Simulation summary

compound	symmetry	theory	density of states within about 0.2 eV of the Fermi level [states/eV per atom]	spin polarisation near the Fermi level [%]	largest spin moment on one atom [μB]
YCo2Zn	Pmma, no. 51	r²SCAN	0.521	-16.58	1.810